La3AgO6 [P2/m, No. 10], La vacancy defect (VLa), 2n site at (0.39, 0.5, 0.23) by r2SCAN with HSE06 band edges (remark: further charges may be stable) => (+/0) charge transition level above the VBM 1.10 eV, (+/0) charge transition level below the CBM 1.36 eV, (0/-) charge transition level above the VBM 1.51 eV, (0/-) charge transition level below the CBM 0.96 eV, (-/3-) charge transition level above the VBM 1.80 eV, (-/3-) charge transition level below the CBM 0.66 eV